First-principles data

Crystal & Space group & Method & Remark & Result \\
\hline
Tb3Li4SbS8 & R-3m & DFT-r2SCAN & - & energy separation between the two highest valence bands 1.13 eV \\
amorphous SiO2/largely crystalline HfO2 with an oxide layer of In (dose 3.6×10¹⁴ cations/cm²) & - & r2SCAN with HSE06's opening & a learned potential made the glass; this method failed its lab check & theoretical VBM-to-CBM gap of the slab 4.300 eV \\